First-principles data

| Formula | Space group | System | Theory | Remark | Result | measured |
|---|---|---|---|---|---|---|
| ScCrO3 (scandium chromite) | Pnma, no. 62 | - | r2SCAN+U | without LO-TO splitting | highest phonon wavenumber at q = 0 (without LO–TO splitting) 714 cm⁻¹ | - |
| Co2GaAl | Fm-3m | - | r2SCAN | - | magnetic moment per atom 0.00 μ_B/atom | - |
| CaYO2Cl | C2/m | - | HSE06 | - | calculated Eg 5.51 eV | - |
| In4As3P | Pmm2 | As on P's site, in the growth that favours it most | r2SCAN+rVV10 with HSE06 band edges | - | formation energy for EF in the middle of the band gap 0.03 eV | - |
| LiBeP | P4/nmm | at 600 K | r2SCAN | - | κL along a in a single 100 nm grain 4.3 W m⁻¹ K⁻¹; κL along b in a single 100 nm grain 4.3 W m⁻¹ K⁻¹; phonon thermal conductivity in the c direction inside one 100 nm grain 2.0 W m⁻¹ K⁻¹ | - |
| In3 Rh4 Sc1 | R-3m, no. 166 | strained +2.25% in shear between [1-100] and [0001] | HSEsol | - | calculated Eg 0.00 eV | - |
| Ba2 O6 Pa1 Zr1 | P4/mmm, no. 123 | - | r2SCAN | - | enthalpy of formation -3.50 eV per atom | - |
| InGa2AlN2As2 | Pm | at 6 GPa | r2SCAN+SOC | - | calculated Eg 0.00 eV | - |
| K2MgNpSe4 | P2/m | - | r2SCAN+rVV10 | - | electron effective mass along b 5.0 m₀ | - |
| Ge6 Se5 Te1 | C2/m, no. 12 | - | PBEsol | - | calculated Eg 0.00 eV | - |
| Bi2Te2S | R3m | - | r2SCAN+rVV10 | - | electron eff. mass (ab plane) 0.19 m₀; c-axis electron effective mass 0.62 m₀ | - |
| As1 Ga3 P2 | I-4m2, no. 119 | -2% equibiaxial strain in (001) | GFN1-xTB (tight binding) | - | strain energy Es 5.990 meV/atom; average of the two in-plane principal stresses (tension taken as positive) -2.145 GPa | - |
| CoSi2/Si(111) stack | - | - | r2SCAN with HSE06 band edges | this method failed its lab check | electron Schottky barrier 0.45 eV; hole Schottky barrier 0.67 eV | CoSi2 on Si: Schottky barrier for electrons = 0.65 eV ((100) face, n-type Si, polycrystalline silicide), Schottky barrier for holes = 0.43 eV (p-type) |
| Br6 Ca1 K1 Pr1 | P-31c, no. 163 | - | r2SCAN+rVV10 | - | electron eff. mass (ab plane) 3.5 m₀; c-axis electron effective mass 11 m₀ | - |
| Li2 Nb1 O6 Ta1 | R3, no. 146 | conduction-band electrons | PBEsol on HSE06 bands + SOC | The mobility isn't shown to be converged with the carriers' mesh of wavevectors; The conductivity mass isn't shown to be converged with the carriers' mesh of wavevectors | DOS effective mass including valley degeneracy at 300 K 5.3 m₀; effective density of states (300 K) 31 ×10¹⁹ per cm³; model-predicted Seebeck coefficient α at a doping level of 1e18 cm⁻³ and T = 300 K -640 μV K⁻¹; PF_max (model, 300 K) 7.1 μW/(cm K²); ε_inf 4.50; static relative permittivity 36.2 | - |
| Ba2 O12 Pt3 Ru1 | R-3m, no. 166 | - | r2SCAN | has imaginary modes | most negative phonon frequency -90 cm⁻¹ | - |
| L10 FeNi | - | (100) facet, top layer Ni, then Fe | r2SCAN | - | vacuum work function 4.32 eV | - |
| MgMoO4 (magnesium molybdate) | C2/c, no. 15 | - | r2SCAN+rVV10 | - | density of states effective mass of holes 3.8 m₀; effective DOS Nv (T = 300 K) 1.8e+20 per cm³; energy separation between the two highest valence bands 0.25 eV | - |
| C1 N4 Ti5 | R-3m, no. 166 | - | r2SCAN | - | energy released upon reaction with solid Ni 0.00 eV per Ni atom; mass of Ni taken up in step 1 relative to initial sample mass 0.0 % | - |
| Pu1 Rb2 Sm1 Te4 | P2/m, no. 10 | - | r2SCAN+rVV10 shifted to the HSE06 gap | - | refractive index n for 589 nm light polarised almost normal to the a–b plane 2.43; refractive index at 589 nm for light polarized at 6° to a 2.77; refractive index at 589 nm for light polarized along b 2.83 | - |
| Ca2 Ge4 Ir3 Ni1 | P-4m2, no. 115 | - | r2SCAN | - | magnetic moment at the Ni site 0.33 μB | - |
| Bi7 O18 Ta3 | P1, no. 1 | - | r2SCAN | signs depend on the cell's orientation | NLO coefficient d22 0.17 pm/V; NLO coefficient d16 -0.14 pm/V; NLO coefficient d23 -0.09 pm/V; NLO coefficient d14 -0.04 pm/V | - |
| rock-salt zirconium mononitride | Fm-3m, no. 225 | strained +6.75% in shear between [001] and [110] | HISS | doubtful | strain energy Es 22.57 meV/atom | - |
| MgP2 | I4122 | - | PBEsol | - | mh* (harmonic average over directions) 0.304 m₀; GH 20.75 GPa; Young's modulus (Voigt–Reuss–Hill average) 54.45 GPa; elastic stiffness c11 55.64 GPa; elastic stiffness c12 43.31 GPa; elastic stiffness c13 35.90 GPa | - |
| S3 Se1 Zn4 | R3m, no. 160 | - | r2SCAN | signs depend on the cell's orientation | piezoelectric strain tensor component d15 -1.1 pC/N; piezoelectric strain tensor component d22 0.7 pC/N; piezoelectric strain tensor component d31 -0.5 pC/N; piezoelectric strain tensor component d33 1.2 pC/N | - |
| Cu1 Pt1 Rh2 | R3m, no. 160 | - | r2SCAN | - | reflectivity at 450 nm 72 %; reflectivity at 550 nm 74 %; reflectivity at 633 nm 76 %; reflectivity at 650 nm 77 % | - |
| Ga1 Ir17 La27 | P1, no. 1 | (101) facet | r2SCAN | - | surface energy σ 0.77 J/m2 | - |
| ScInPo2 | P-3m1 | - | SCAN | - | mean atomic volume 32.8 Å³/atom | - |
| chalcopyrite CuBSe2 | I-42d, no. 122 | - | derived from DFT (r2SCAN) | - | r²SCAN bandgap before the G₀W₀ correction 1.71 eV | - |
| Li3 Na3 O4 Zn1 | P63mc, no. 186 | (10-10) facet | r2SCAN | - | surface energy σ 0.53 J/m2 | - |
| MgCdTe2 | I-42d | - | r2SCAN | - | ordinary refractive index 2.450; n (E ∥ c) 2.454 | - |
| CaTl3 | Pm-3m | - | r2SCAN | - | NN Ca–Tl separation 3.41 Å | - |